Calculated properties

formula	symmetry	theory	remark	Cs2SeF2Cl4–Cs2SeF2Br4 mixing energy (I4/mmm endmembers as reference) [meV per atom]
Br2Cl2Cs2F2Se	Fmmm, No. 69	HSE	doubtful: it includes the strain energy of another functional's geometry	1.300